Calculated properties

ordered AgGaSe1.5S0.5 in #5, N atom occupying a S lattice site / r²SCAN with HSE06 band edges / transition level above valence band (0/-1) 0.53 eV / transition level below conduction band (0/-1) 1.11 eV
β-gallium(II) sulfide in #194, As atom occupying a S lattice site / DD-RSH-CAM (remark: further charges may be stable) / transition level above valence band (0/-1) 0.87 eV / transition level below conduction band (0/-1) 1.82 eV
SrLaGaO4 in I4mm, Fe on Ga's site / r²SCAN with HSE06 band edges (remark: further charges may be stable) / transition level above valence band (+2/+1) 1.57 eV / transition level below conduction band (+2/+1) 3.21 eV / transition level above valence band (+1/0) 1.98 eV / transition level below conduction band (+1/0) 2.81 eV / transition level above valence band (0/-1) 3.88 eV / transition level below conduction band (0/-1) 0.91 eV
barium antimonate in #162, C atom occupying an O lattice site / HSE06 (remark: further charges may be stable) / transition level above valence band (+4/+2) 1.05 eV / transition level below conduction band (+4/+2) 3.78 eV / transition level above valence band (+2/0) 3.12 eV / transition level below conduction band (+2/0) 1.71 eV / transition level above valence band (0/-1) 4.13 eV / transition level below conduction band (0/-1) 0.70 eV
2H-silicon, Cu in an interstitial position / HSE06 / transition level above valence band (+1/0) 0.76 eV / transition level below conduction band (+1/0) 0.21 eV [expt.: Si (Fd-3m): defect level below the conduction band = 0.15 eV (for Cu, donor, interstitial Cu)]
sulvanite-type copper vanadium selenide, F atom occupying a Se lattice site / HSE06 / transition level above valence band (+1/0) 0.07 eV / transition level below conduction band (+1/0) 1.66 eV / transition level above valence band (0/-1) 1.02 eV / transition level below conduction band (0/-1) 0.72 eV
monoclinic hafnia in #14, As atom occupying an O lattice site, site 4e at 0.43 0.17 0.66 / HSE06 (remark: further charges may be stable) / transition level above valence band (+3/+1) 2.67 eV / transition level below conduction band (+3/+1) 3.05 eV / transition level above valence band (+1/-1) 3.55 eV / transition level below conduction band (+1/-1) 2.16 eV
SrY2S4 in Cmcm, F on S's site, site 4c at 0 0.45 0.25 / HSE06 / transition level above valence band (+1/0) 2.22 eV / transition level below conduction band (+1/0) 0.02 eV
magnesium thioaluminate in #166, Al interstitial / HSE06 (remark: further charges may be stable) / transition level above valence band (+3/+2) 1.03 eV / transition level below conduction band (+3/+2) 1.95 eV / transition level above valence band (+2/+1) 1.10 eV / transition level below conduction band (+2/+1) 1.88 eV
Sr6CaHf(BO3)6 in R-3, B vacancy / HSE06 / transition level above valence band (-1/-3) 3.19 eV / transition level below conduction band (-1/-3) 3.28 eV
scandium(III) telluride in #70, Hf atom occupying a Sc lattice site, site 16g at 0.12 0.12 0.04 / HSE06 / transition level above valence band (+1/0) 0.61 eV / transition level below conduction band (+1/0) 0.00 eV
ZnSr2O3 in #62, vacancy on the Zn sublattice / r²SCAN with HSE06 band edges (remark: further charges may be stable) / transition level above valence band (+2/+1) 0.48 eV / transition level below conduction band (+2/+1) 3.82 eV / transition level above valence band (-1/-2) 1.44 eV / transition level below conduction band (-1/-2) 2.86 eV
BaMo3O10 in P21/c, N on O's site, site 4e at 0.37 0.12 0.11 / HSE06 / transition level above valence band (+3/+2) 1.97 eV / transition level below conduction band (+3/+2) 1.80 eV
a-Si–O (33.3 at.% Si and 66.7 at.% O), In atom occupying a Si site, mean over sites / HSE06 (remark: this method failed its lab check; a learned potential made the glass; HSE06 spreads holes too much in silica; often metastable) / transition level above valence band (-1/-2) 7.83 eV / transition level below conduction band (-1/-2) -0.34 eV
ordered CuGa0.5Al0.5Se2 in #121, antisite Cu on the Ga sublattice / r²SCAN with HSE06 band edges (remark: further charges may be stable) / transition level above valence band (-1/-2) 1.12 eV / transition level below conduction band (-1/-2) 0.24 eV
monoclinic gallium telluride in #12, I atom occupying a Te lattice site, site 4i at 0.04 0 0.33 / r²SCAN+rVV10 with HSE06 band edges / transition level above valence band (+1/-1) 1.28 eV / transition level below conduction band (+1/-1) 0.40 eV